Calculated properties

| crystal | space group | method | result |
|---|---|---|---|
| tetragonal LuPd₂Ga₂ | I4/mmm | r2SCAN | unit-cell volume 176.8 Å³; number of atoms in the cell 10 |
| orthorhombic Fr₂AgBiBr₃Cl₃ | Fmm2 | PET-MAD-S 1.6 (machine-learned potential) | unit-cell volume (Z = 4) 1357 Å³ |